Formula, Space group, experiment, Functional, Result
C14H16N2, P21/c, -, r2SCAN+rVV10, shear elastic modulus 5.5 GPa; E 14.4 GPa; lateral contraction ratio ν 0.32; crystallographic density Dx 1.31 g/cm³; hydrostatic bulk modulus 12.6 GPa; elastic anisotropy (universal index) 2.3
SrTb2Fe2O7, P4_2/mnm, -, r2SCAN+U, shear elastic modulus 77.1 GPa; E 200 GPa; lateral contraction ratio ν 0.30; crystallographic density Dx 7.05 g/cm³; hydrostatic bulk modulus 165 GPa; elastic anisotropy (universal index) 0.10
Bi17W3O33, P1, -, r2SCAN+U, shear elastic modulus 26 GPa; E 65 GPa
C3H12Ga2N2Se7, P2_1, -, r2SCAN+rVV10, shear elastic modulus 7.9 GPa; E 20.7 GPa; lateral contraction ratio ν 0.31; crystallographic density Dx 3.40 g/cm³; hydrostatic bulk modulus 17.7 GPa; elastic anisotropy (universal index) 0.63
Dy3Ni6Si2, Im-3m, -, DFT-r2SCAN, shear elastic modulus 75 GPa; E 188 GPa
alpha-ThSi2-type LaSi2, I41/amd, -, DFT-r2SCAN, shear elastic modulus 42 GPa; E 107 GPa
La6AsSe3S2, C2/m, -, r2SCAN+rVV10, shear elastic modulus 41.0 GPa; E 105 GPa; lateral contraction ratio ν 0.28; crystallographic density Dx 6.11 g/cm³; hydrostatic bulk modulus 78.1 GPa; elastic anisotropy (universal index) 2.2
MoPd5Cu4, P4/mmm, -, DFT-r2SCAN, shear elastic modulus 64.1 GPa; E 172 GPa; lateral contraction ratio ν 0.35; crystallographic density Dx 10.8 g/cm³; hydrostatic bulk modulus 186 GPa; elastic anisotropy (universal index) 2.2
Mo5Cr, Cmmm, -, DFT-r2SCAN, shear elastic modulus 122 GPa; E 313 GPa; lateral contraction ratio ν 0.29; crystallographic density Dx 9.77 g/cm³; hydrostatic bulk modulus 243 GPa; elastic anisotropy (universal index) 0.27
Ti4BeGe5Sb2, Amm2, -, DFT-r2SCAN, shear elastic modulus 83 GPa; E 201 GPa
CoGa(BO3)2, R-3, -, r2SCAN+U, shear elastic modulus 136 GPa; E 339 GPa; lateral contraction ratio ν 0.25; crystallographic density Dx 4.98 g/cm³; hydrostatic bulk modulus 220 GPa; elastic anisotropy (universal index) 0.61
Co2As, Amm2, Co2As (phase not stated): density = 8.28 g/cm³, DFT-r2SCAN, shear elastic modulus 70.5 GPa; E 186 GPa; lateral contraction ratio ν 0.32; crystallographic density Dx 8.81 g/cm³; hydrostatic bulk modulus 169 GPa; elastic anisotropy (universal index) 0.07
Ta3Mo2Pd, P4/mmm, -, DFT-r2SCAN, shear elastic modulus 72.1 GPa; E 196 GPa; lateral contraction ratio ν 0.36; crystallographic density Dx 14 g/cm³; hydrostatic bulk modulus 228 GPa; elastic anisotropy (universal index) 0.70
Nb6FePt, Pm-3, -, DFT-r2SCAN, shear elastic modulus 93.2 GPa; E 241 GPa; lateral contraction ratio ν 0.30; crystallographic density Dx 9.87 g/cm³; hydrostatic bulk modulus 196 GPa; elastic anisotropy (universal index) 0.56
SrZn4Ge3, P4/mmm, -, DFT-r2SCAN, shear elastic modulus 31.8 GPa; E 82.5 GPa; lateral contraction ratio ν 0.30; crystallographic density Dx 6.12 g/cm³; hydrostatic bulk modulus 67.4 GPa; elastic anisotropy (universal index) 0.44
Sc4Co3Zn, P4/mmm, -, DFT-r2SCAN, shear elastic modulus 60.3 GPa; E 149 GPa; lateral contraction ratio ν 0.23; crystallographic density Dx 5.36 g/cm³; hydrostatic bulk modulus 92.0 GPa; elastic anisotropy (universal index) 0.02
Ag3AuZn, C2/m, -, DFT-r2SCAN, shear elastic modulus 28.8 GPa; E 79.4 GPa; lateral contraction ratio ν 0.38; crystallographic density Dx 11.7 g/cm³; hydrostatic bulk modulus 111 GPa; elastic anisotropy (universal index) 1.7
Nb5Sb2Te2, C2/m, -, r2SCAN+rVV10, shear elastic modulus 57 GPa; E 145 GPa
Li3PSe4, P-43m, -, r2SCAN+rVV10, shear elastic modulus 4.4 GPa; E 11.5 GPa; lateral contraction ratio ν 0.30; crystallographic density Dx 2.57 g/cm³; hydrostatic bulk modulus 9.8 GPa; elastic anisotropy (universal index) 2.7
MnCoB2, Amm2, -, DFT-r2SCAN, shear elastic modulus 164 GPa; E 400 GPa; lateral contraction ratio ν 0.22; crystallographic density Dx 6.82 g/cm³; hydrostatic bulk modulus 233 GPa; elastic anisotropy (universal index) 0.07
Sc2FeRuRh4B2, P4/mbm, -, DFT-r2SCAN, shear elastic modulus 113 GPa; E 289 GPa; lateral contraction ratio ν 0.28; crystallographic density Dx 8.66 g/cm³; hydrostatic bulk modulus 217 GPa; elastic anisotropy (universal index) 0.03
BaCu2Zn2, C2/c, -, DFT-r2SCAN, shear elastic modulus 11.9 GPa; E 32.9 GPa; lateral contraction ratio ν 0.39; crystallographic density Dx 6.18 g/cm³; hydrostatic bulk modulus 43.6 GPa; elastic anisotropy (universal index) 5.7
ordered CuGe0.5Si0.5O3, Pmmn, -, r2SCAN+U, shear elastic modulus 27 GPa; E 68 GPa
Zr2Ag2Al, P4mm, -, DFT-r2SCAN, shear elastic modulus 37 GPa; E 100 GPa